{"formula": "AgS2", "sg": "Pa-3", "xc": "DFT (r2SCAN)", "lowest zone-centre optic mode frequency (negative when imaginary) [cm⁻¹]": 67.45, "mean linear thermal expansivity at room temperature [ppm/°C]": 15.54, "Gruneisen gamma at room temperature": 1.573, "isobaric heat capacity Cp at room temperature [J/(mol K)]": 71.07, "S_298.15 [J/(mol K)]": 104.73}
{"formula": "GaAlAsN", "sg": "P3m1", "xc": "PET-OMAD-S (machine-learned potential)", "lowest zone-centre optic mode frequency (negative when imaginary) [cm⁻¹]": 79.26, "mean linear thermal expansivity at room temperature [ppm/°C]": 4.208, "linear thermal expansion coefficient perpendicular to the c axis at room temperature [ppm/°C]": 1.153, "linear thermal expansivity along c at room temperature [ppm/°C]": 10.32, "Gruneisen gamma at room temperature": 0.549, "isobaric heat capacity Cp at room temperature [J/(mol K)]": 83.92}
{"formula": "InNiBi", "sg": "F-43m", "xc": "DFT (r2SCAN)", "lowest zone-centre optic mode frequency (negative when imaginary) [cm⁻¹]": 114.5, "mean linear thermal expansivity at room temperature [ppm/°C]": 16.50, "Gruneisen gamma at room temperature": 2.154, "isobaric heat capacity Cp at room temperature [J/(mol K)]": 76.26, "S_298.15 [J/(mol K)]": 131.85}
{"formula": "Ba2PCl", "sg": "R-3m", "xc": "PET-OMAD-S (machine-learned potential)", "lowest zone-centre optic mode frequency (negative when imaginary) [cm⁻¹]": 71.92, "mean linear thermal expansivity at room temperature [ppm/°C]": 22.40, "Gruneisen gamma at room temperature": 1.637, "isobaric heat capacity Cp at room temperature [J/(mol K)]": 100.12, "S_298.15 [J/(mol K)]": 174.76}
{"formula": "GaAl2P3", "sg": "Immm", "xc": "PET-OMAD-S (machine-learned potential)", "lowest zone-centre optic mode frequency (negative when imaginary) [cm⁻¹]": 93.63, "mean linear thermal expansivity at room temperature [ppm/°C]": 23.25, "Gruneisen gamma at room temperature": 3.031, "isobaric heat capacity Cp at room temperature [J/(mol K)]": 147.24, "S_298.15 [J/(mol K)]": 191.28}
{"formula": "LuSi2NbO8", "sg": "I-4m2", "xc": "DFT (r2SCAN)", "lowest zone-centre optic mode frequency (negative when imaginary) [cm⁻¹]": 124.7, "mean linear thermal expansivity at room temperature [ppm/°C]": 2.944, "Gruneisen gamma at room temperature": 0.759, "isobaric heat capacity Cp at room temperature [J/(mol K)]": 200.3, "S_298.15 [J/(mol K)]": 175.4}
{"formula": "TiNbRu6", "sg": "P4/mmm", "xc": "PET-OMAD-S (machine-learned potential)", "lowest zone-centre optic mode frequency (negative when imaginary) [cm⁻¹]": 121.2, "mean linear thermal expansivity at room temperature [ppm/°C]": 9.603, "Gruneisen gamma at room temperature": 2.717, "isobaric heat capacity Cp at room temperature [J/(mol K)]": 193.68, "S_298.15 [J/(mol K)]": 265.20}
{"formula": "Ga3PAsSb", "sg": "Cm", "xc": "PET-OMAD-S (machine-learned potential)", "lowest zone-centre optic mode frequency (negative when imaginary) [cm⁻¹]": 65.31, "mean linear thermal expansivity at room temperature [ppm/°C]": 5.758, "Gruneisen gamma at room temperature": 0.654, "isobaric heat capacity Cp at room temperature [J/(mol K)]": 138.84, "S_298.15 [J/(mol K)]": 199.44}